crystal & symmetry & system & theory & remark & result \\
\hline
orthorhombic intermetallic WRuRhPt & Pmmm & - & DFT-PBEsol & - & lowest optical phonon at the zone centre (negative if imaginary) 66.13 cm⁻¹; electron-phonon coupling constant λ 0.540; electrons' mean free path at 300 K 4.713 nm \\
monoclinic Cu2B2STeSe2 & C2 & - & WC & doubtful: it includes the strain energy of another functional's geometry & energy of mixing from Cu2B2SSe3 and Cu2B2STe3 in the C2 structure 15.04 meV/atom \\
tetragonal niobium cobalt indium antimonide (Nb$_{2}$Co$_{2}$InSb) & I$\bar{4}$2d & p-type transport & r2SCAN + SOC & The undoped crystal's own electrons and holes change the coefficient by 10 μV/K or more up to 10¹⁹ per cm³ at 900 K, and the second set's often at heavier doping and lower temperature too. Those values hang on the gap, and on giving electrons and holes the same relaxation time. HSE06 gives these bands a gap of 0.89 eV & Seebeck coefficient at 600 K (doping 1e+18 per cm³) 561 μV/K; Seebeck coefficient at 600 K (doping 1e+19 per cm³) 370 μV/K; Seebeck coefficient at 600 K (doping 1e+20 per cm³) 202 μV/K; Seebeck coefficient at 600 K (doping 1e+21 per cm³) 105 μV/K \\
Pbcn FeAl3Si2(001) on I41/amd Mg2NF(001) & - & - & r2SCAN+rVV10 with HSE06 band edges & this method failed a lab check: a barrier's change between two metals on one substrate & electron barrier 0.500 eV; hole barrier 3.17 eV \\